strontium orthotitanate (P2₁/c, no. 14) / DFT (r2SCAN) / C46: -6.4 GPa